Simulation summary

r²SCAN+rVV10 predicts that RbNaSn2Br6 [R3] has a volume of the unit cell (hexagonal axes, 30 atoms) of 1063 Å³ and a volume per atom of 35.43 Å³.
DFT (r2SCAN) gives hexagonal Rh3PbSn2 [P-62m, no. 189] a cell volume (6 atoms) of 119.5 Å³.
DFT (r2SCAN) gives monoclinic LuIr4B4 [P2/c, no. 13] a cell volume V (18 atoms) of 226.8 Å³ and a volume per atom of 12.60 Å³.
DFT (r2SCAN) predicts that orthorhombic La3YBi2Sb2 [Cmmm, no. 65] has a cell volume V (Z = 2) of 555.9 Å³ and a volume per atom of 34.75 Å³.
DFT (PBEsol) predicts that VW3Ge2Si6 [Cm] has a unit-cell volume (24 atoms) of 325.9 Å³ and a volume per atom of 13.58 Å³.
DFT (r2SCAN) gives Na2CoSnO4 [C2/m] a unit cell volume of 181.1 Å³, a number of atoms in the cell of 16 and a volume per atom of 11.32 Å³.
DFT (r2SCAN) predicts that orthorhombic SrAg4Si2 [Cmmm, no. 65] has a volume of the conventional unit cell of 271.5 Å³, a number of atoms in the cell of 14 and a volume per atom of 19.39 Å³.
DFT (r2SCAN) gives cubic KBaSnNbO6 [F-43m, no. 216] a unit-cell volume of 538.0 Å³, a number of formula units Z of 4 and a volume per atom of 13.45 Å³.
DFT (PBEsol) gives TaNb2Au6 [R-3m] a conventional cell volume (hexagonal axes, Z = 3) of 454.2 Å³.
PET-OMAD-S (machine-learned potential) predicts that trigonal Zn2Mg2SSe3 [P3m1, no. 156] has a unit cell volume of 187.0 Å³ and a number of atoms in the cell of 8.
revTPSS gives cubic WAl12 [Im-3, no. 204] a unit cell volume (26 atoms) of 426.1 Å³.
SevenNet-l3i5 (machine-learned potential) predicts that trigonal Na2MnN2 [P-3m1, no. 164] has a conventional cell volume of 71.54 Å³ and a number of atoms in the cell of 5.
MACE-MPA-0 (machine-learned potential) predicts that B2 BeCo has a volume of the unit cell of 17.31 Å³ and a number of atoms in the cell of 2.
r²SCAN+rVV10 predicts that trigonal BaPb3O4 [P-3m1, no. 164] has a volume of the conventional unit cell of 384.8 Å³ and a number of atoms in the cell of 16.
MACE-MPA-0 (machine-learned potential) gives trigonal K4SbNbO6 [P3, no. 143] a unit cell volume (12 atoms) of 216.3 Å³.
rVV10 predicts that orthorhombic ScPoBr [Pmmn, no. 59] has a volume of the unit cell (6 atoms) of 193.4 Å³ and a volume per atom of 32.23 Å³.